Calculated properties

| Crystal | Symmetry | Method | 450 nm reflectance [%] | 550 nm reflectance [%] | 633 nm reflectance [%] | 650 nm reflectance [%] |
|---|---|---|---|---|---|---|
| Mg2Pt8Sb | P4/mmm | r²SCAN | 66 | 68 | 70 | 70 |
| Ba4Au3Bi | I4/mmm | r²SCAN | 31 | 49 | 51 | 51 |
| Rh-Cu-Al compound RhCu2Al7 | P4/mnc | r²SCAN | 66 | 63 | 61 | 61 |
| hexagonal Laves phase GdOs2 | - | r²SCAN | 57 | 60 | 64 | 64 |
| calcium platinum arsenide Ca3Pt8As | R3m | r²SCAN | 54 | 56 | 55 | 56 |
| iron aluminum germanide Fe2AlGe | Pm-3m | r²SCAN | 43 | 48 | 54 | 53 |
| potassium platinum arsenide K6PtAs2 | R-3m | r2SCAN+rVV10 | 35 | 32 | 24 | 23 |
| Ti4CN3 | R-3m | r²SCAN | 27 | 27 | 46 | 54 |
| manganese iron copper nitride MnFe2CuN | P4/mmm | r²SCAN | 40 | 48 | 50 | 50 |
| Zr-Ga-Al compound Zr2Ga2Al | C2/m | r²SCAN | 48 | 49 | 52 | 52 |
| titanium platinum nitride Ti3PtN | Cmcm | r²SCAN | 47 | 55 | 56 | 56 |